DFT results

crystal & symmetry & functional & result \\
\hline
SbAs$_3$Te$_6$ & No. 11 & HSE & calculated E$_g$^dir 0.43 eV; calculated band gap with SOC 0.25 eV \\
CaSn$_4$Te$_5$ & No. 139 & HSE & calculated E$_g$^dir 0.53 eV; calculated band gap with SOC 0.32 eV; calculated SOC-corrected minimum direct gap 0.32 eV \\